crystal  symmetry  method  result
alpha-Hg  R-3m  r2SCAN+rVV10  unit-cell volume (hexagonal axes, 3 atoms) 74.73 Å³
Sr2TiNbO6  Fm-3m  SevenNet-0 (machine-learned potential)  unit-cell volume 518.9 Å³; number of atoms in the cell 40